Simulation summary

When tetragonal Ag<sub>2</sub>W<sub>5</sub>Mg<sub>3</sub> (space group P4/mmm, tetragonal) is calculated with r2SCAN meta-GGA, the unit-cell volume (10 atoms) is 165.8 Å³.
We ran PET-OMat-S (machine-learned potential) on tetragonal AlHgZr<sub>2</sub> (space group I4/mmm, tetragonal) and found that its unit-cell volume (8 atoms) is 162.9 Å³.
When orthorhombic SnZrPb<sub>2</sub>O<sub>6</sub> (space group Pmm2, orthorhombic) is calculated with SevenNet-l3i5 (machine-learned potential), the unit-cell volume (10 atoms) is 147.8 Å³.
We ran r2SCAN meta-GGA on orthorhombic IrCrO<sub>4</sub> (space group Cmmm, orthorhombic) and found that its unit-cell volume is 121.6 Å³, its number of formula units Z is 2 and its volume per atom is 10.13 Å³.
We ran r2SCAN meta-GGA on tetragonal AlGa<sub>4</sub>Ag<sub>3</sub>Sr<sub>2</sub> (space group P-4m2, tetragonal) and found that its unit-cell volume (10 atoms) is 215.7 Å³ and its volume per atom is 21.57 Å³.
We ran DFT (PBEsol) on rhombohedral PbInTlCaCl<sub>6</sub> (space group R3, rhombohedral) and found that its unit-cell volume (hexagonal axes, Z = 3) is 923.9 Å³.
When monoclinic Pb<sub>2</sub>RbCl<sub>5</sub> (space group P2<sub>1</sub>/c, monoclinic) is calculated with revPBE+D3, the unit-cell volume (Z = 4) is 910.4 Å³.
When rhombohedral Pb<sub>2</sub>CaI<sub>6</sub> (space group R-3, rhombohedral) is calculated with vdW-DF-cx, the unit-cell volume (hexagonal axes, Z = 3) is 1111 Å³.
We ran HSE06 hybrid DFT on tetragonal InNi<sub>2</sub>Ti<sub>2</sub>Sb (space group I-42d, tetragonal) and found that its unit-cell volume (24 atoms) is 407.1 Å³ and its volume per atom is 16.96 Å³.
We ran PET-OMat-S (machine-learned potential) on GaSc2AlN4 (space group Pm) and found that its unit-cell volume is 102.1 Å³ and its number of atoms in the cell is 8.
We ran optB88-vdW on monoclinic Hg<sub>6</sub>SSe<sub>5</sub> (space group Cm, monoclinic) and found that its unit-cell volume is 732.2 Å³ and its number of atoms in the cell is 24.
When monoclinic NiY<sub>2</sub>SiO<sub>6</sub> (space group P2<sub>1</sub>/c, monoclinic) is calculated with r2SCAN+U, the unit-cell volume (40 atoms) is 522.8 Å³.
We ran r2SCAN+U on Pt2HfO6 (space group P-31m) and found that its unit-cell volume (Z = 1) is 102.3 Å³.
We ran r2SCAN+U on orthorhombic V<sub>2</sub>NaO<sub>5</sub> (space group Pmmn, orthorhombic) and found that its unit-cell volume (Z = 2) is 194.7 Å³ and its volume per atom is 12.17 Å³.
We ran DFT (PBE) on orthorhombic MnCuKS<sub>2</sub> (space group Imma, orthorhombic) and found that its unit-cell volume is 810.4 Å³ and its number of formula units Z is 8.
When Cs2BrCl (space group P4/mmm) is calculated with DFT (PBE), the unit-cell volume (4 atoms) is 159.4 Å³ and the volume per atom is 39.85 Å³.